Simulation summary

r²SCAN+rVV10 run on Pm-3m RuAl(110) on R-3m Ba2NF(10-14) finished: minimum distance across the interface d_min = 1.90 angstrom, interface dipole (ID) = 3.75 eV
r²SCAN+rVV10 run on film of Cu₃Al(001) [Pmmn] on Y₆WO₁₂(101̄1) [R3̄] finished: minimum distance across the interface d_min = 1.83 angstrom, interface dipole (ID) = 3.32 eV
r²SCAN+rVV10 run on film of TiC(100) [Fm3̄m] on GdGaO₃(001) [Pnma] finished: minimum distance across the interface d_min = 1.97 angstrom, interface dipole (ID) = 0.470 eV
r²SCAN+rVV10 run on film of Si₃Ge(110) [P4̄m2] [diamond structure (100)] on CdO(100) [Fm3̄m] finished: minimum distance across the interface d_min = 1.67 angstrom
r²SCAN+rVV10 run on film of CuRhO₂(101̄4) [R3̄m] on Ca₄As₂O(001) [I4/mmm] finished: minimum distance across the interface d_min = 1.92 angstrom
r²SCAN+rVV10 run on film of Co(111) [Fm3̄m] on Ge₂Sb₂Te₅(0001) [P3̄m1] finished: minimum distance across the interface d_min = 2.63 angstrom, interface dipole (ID) = 0.97 eV
r²SCAN+rVV10 run on Fm-3m Pt(100) on I4/mcm AgAuF4(100) finished: minimum distance across the interface d_min = 2.28 angstrom, interface dipole (ID) = -0.979 eV
r²SCAN+rVV10 run on film of Cu₃TaS₄(100) [P4̄3m] on Cs₂PbCl₆(100) [Fm3̄m] finished: minimum distance across the interface d_min = 2.17 angstrom